Calculated properties

compound, symmetry, functional, result
β-Ta2N, -, r2SCAN+rVV10, unit cell volume (Z = 3) 118.8 Å³
CuGe2As3, Cc, MACE-MPA-0 (machine-learned potential), cell volume (24 atoms) 539.9 Å³
GaIn3Sb4, P-43m, LDA, conventional cell volume 257.8 Å³; number of formula units Z 1
Li2ClBr, R-3m, PBEsol, "volume of the unit cell (hexagonal axes, 12 atoms) 219.8 Å³"
CaAu2O4, I41/a, r²SCAN, conventional cell volume (28 atoms) 364.0 Å³
ZnCu2SiSeS3, Pc, r²SCAN, unit cell volume 298.7 Å³; number of atoms in the cell 16
CuYSTe, P2_1/c, r²SCAN, unit cell volume 347.8 Å³; number of atoms in the cell 16
GaScHf4N2, P-6m2, PET-OMat-S (machine-learned potential), cell volume V 133.4 Å³; number of atoms in the cell 8
IrRuBiBa3O9, Cc, r²SCAN, unit cell volume (60 atoms) 903.6 Å³
Ni8PtAs2, Cm, r²SCAN, unit-cell volume (22 atoms) 263.1 Å³
Ti2HfPb3O9, Cmmm, SevenNet-0+D3(BJ) (machine-learned potential), unit-cell volume (30 atoms) 388.5 Å³; volume per atom 12.95 Å³
Ta2TiC, Cmmm, SG4, cell volume V 118.8 Å³; number of atoms in the cell 8
BiSnAg4, P4/mmm, rMS-RPBEl, unit-cell volume (6 atoms) 124.2 Å³; volume per atom 20.70 Å³
Fe3MnB4, C2/m, r²SCAN, volume of the conventional unit cell 261.5 Å³; number of atoms in the cell 32
Hg8Se3STe4, C2, LDA, unit cell volume 973.4 Å³; number of formula units Z 2
fluorite-type CoSi2, Fm-3m, PET-OMat-S (machine-learned potential), conventional cell volume 153.7 Å³; number of formula units Z 4; volume per atom 12.81 Å³
PbLi2GeTe2SSe, Cm, optPBE-vdW, unit-cell volume (16 atoms) 436.9 Å³
PbAl2BaO6, R32, SevenNet-l3i5+D3(BJ) (machine-learned potential), cell volume (hexagonal axes) 341.7 Å³; number of formula units Z 3
lime (CaO), -, MACE-MPA-0 (machine-learned potential), volume of the conventional unit cell 112.8 Å³; number of atoms in the cell 8
Cu4Pt3, R3m, PET-OMat-S (machine-learned potential), "volume of the conventional unit cell (hexagonal axes, 21 atoms) 287.6 Å³; volume per atom 13.69 Å³"
GaInHf4O2, P-6m2, PBEsol, conventional cell volume (8 atoms) 125.1 Å³
AlZr3, Pm-3m, PBEsol, unit cell volume 81.12 Å³; number of formula units Z 1
SnIrTiLi, F-43m, r2SCAN+rVV10, unit cell volume 245.0 Å³; number of formula units Z 4
Nb2ScMgN5, Cm, r²SCAN, unit cell volume (Z = 2) 212.9 Å³